Calculated properties

orthorhombic VO2 (space group Pbca) | r2SCAN+U | mean phonon frequency (V): 315 cm-1 | mean phonon frequency (O): 448 cm-1
Ag3TlZrS4 (space group P-43m), +1% biaxial strain in the (001) plane | DFT-PBEsol | volume: 26.3 Å³ per atom
monoclinic Ag2TlICl2 (space group P2_1/m) | r2SCAN+rVV10 | mean electron effective mass: 0.59 electron masses
orthorhombic CuNi2Zr2 (space group Immm) | DFT-r2SCAN | shear modulus: 50.3 GPa | Young's modulus: 136 GPa | Poisson ratio: 0.35 | density: 7.82 g/cm³ | hydrostatic bulk modulus: 154 GPa | universal anisotropy index: 0.45